DFT results

Y$_{6}$PtAs$_{2}$ [P$\bar{6}$2m]
functional: DFT (r2SCAN)
unit-cell volume: 227.9 Å³
number of formula units Z: 1
volume per atom: 25.32 Å³

Ni2Co3RuSi4 [Pmm2]
functional: SevenNet-0 (machine-learned potential)
unit-cell volume (10 atoms): 122.2 Å³
volume per atom: 12.22 Å³

Li$_{4}$NiPdAs$_{4}$ [C2/m]
functional: PET-OMat-S (machine-learned potential)
unit-cell volume: 353.6 Å³
number of formula units Z: 2

Pb$_{2}$CdUO$_{8}$ [Cmmm]
functional: DFT (r2SCAN)
unit-cell volume: 346.8 Å³
number of formula units Z: 2
volume per atom: 14.45 Å³

TaBO$_{4}$ [I4$_{1}$/a]
functional: hybrid DFT (HSE06)
unit-cell volume (24 atoms): 193.4 Å³
volume per atom: 8.060 Å³

Ti$_{3}$Mo$_{2}$Al [P4/mmm]
functional: DFT (r2SCAN)
unit-cell volume: 96.06 Å³
number of formula units Z: 1
volume per atom: 16.01 Å³

InAlGa2P4 [Pmm2]
functional: PET-MAD-S 1.6+D3(BJ) (machine-learned potential)
unit-cell volume: 170.2 Å³
number of formula units Z: 1

TiIn$_{3}$ [I4/mmm]
functional: r²SCAN+D3(BJ)
unit-cell volume (Z = 2): 164.8 Å³

Rb5SbO4Cl2 [Amm2]
functional: r²SCAN+rVV10
unit-cell volume (Z = 2): 615.1 Å³

K$_{4}$Ta$_{3}$O$_{10}$ [I4/mmm]
functional: DFT (r2SCAN)
unit-cell volume: 475.3 Å³
number of formula units Z: 2

C$_{4}$H$_{12}$Cl$_{2}$PtS$_{2}$ [P2$_{1}$/c]
functional: PET-MAD-S 1.6+D3(BJ) (machine-learned potential)
unit-cell volume: 470.8 Å³
number of atoms in the cell: 42
volume per atom: 11.21 Å³

Cs2AuBi [Cmcm]
functional: r²SCAN+rVV10
unit-cell volume (16 atoms): 679.0 Å³

Zr$_{12}$Al$_{3}$N$_{4}$ [Pmm2]
functional: DFT (r2SCAN)
unit-cell volume: 341.8 Å³
number of atoms in the cell: 19

GaY2BAs4 [Pm]
functional: PET-MAD-S 1.6 (machine-learned potential)
unit-cell volume: 179.4 Å³
number of atoms in the cell: 8

Ti$_{3}$CrCo$_{2}$ [Cmmm]
functional: r²SCAN+rVV10
unit-cell volume: 160.9 Å³
number of atoms in the cell: 12

Cs$_{6}$AgAuSe$_{2}$ [P$\bar{6}$m2]
functional: AM05
unit-cell volume (10 atoms): 568.1 Å³

Cs$_{2}$In$_{2}$As$_{2}$O [C2/m]
functional: r²SCAN+rVV10
unit-cell volume: 409.8 Å³
number of formula units Z: 2
volume per atom: 29.27 Å³

krautite (MnHAsO$_{4}$·H$_{2}$O)
functional: r²SCAN+U+rVV10
unit-cell volume (80 atoms): 842.4 Å³
volume per atom: 10.53 Å³

TiHf$_{3}$S$_{6}$Se$_{2}$ [R$\bar{3}$m]
functional: DFT-PBEsol
unit-cell volume (hexagonal axes): 789.6 Å³
number of formula units Z: 3

La2ScInO [P4/mmm]
functional: optB88-vdW
unit-cell volume (5 atoms): 118.0 Å³

La$_{2}$Ir$_{3}$Ge [R$\bar{3}$m]
functional: DFT-PBE
unit-cell volume (hexagonal axes, 18 atoms): 349.4 Å³

Rb$_{3}$FeF$_{5}$ [P4/mbm]
functional: PBE+U
unit-cell volume: 378.0 Å³
number of atoms in the cell: 18
volume per atom: 21.00 Å³

LiInTe2 [Pna21]
functional: r²SCAN+rVV10
unit-cell volume: 524.3 Å³
number of atoms in the cell: 16

Bi$_{2}$Te$_{2}$Se [R$\bar{3}$m]
functional: PBE+D3(BJ)
unit-cell volume (hexagonal axes): 473.1 Å³
number of atoms in the cell: 15

FeB-type MnB [Pnma]
functional: B3LYP
unit-cell volume (8 atoms): 69.60 Å³

Cs$_{2}$AgVS$_{4}$ [Fddd]
functional: HSEsol
unit-cell volume: 1938 Å³
number of formula units Z: 8

Ba2AgCuS2F2 [P-4m2]
functional: DFT (r2SCAN)
unit-cell volume (8 atoms): 161.0 Å³

HfIr$_{2}$Pt [Cmmm]
functional: SCAN+rVV10
unit-cell volume: 118.7 Å³
number of formula units Z: 2

KBaMoF$_{6}$ [Cmcm]
functional: DFT-PBE
unit-cell volume: 659.9 Å³
number of atoms in the cell: 36
volume per atom: 18.33 Å³

TlPd2TiO5 [P3m1]
functional: DFT (r2SCAN)
unit-cell volume (54 atoms): 699.3 Å³

ScHf$_{10}$N$_{12}$ [P$\bar{3}$1m]
functional: DFT (r2SCAN)
unit-cell volume: 275.5 Å³
number of atoms in the cell: 23
volume per atom: 11.98 Å³

FeCo$_{4}$Ga$_{5}$ [P4/mmm]
functional: SevenNet-l3i5 (machine-learned potential)
unit-cell volume: 120.4 Å³
number of formula units Z: 1
volume per atom: 12.04 Å³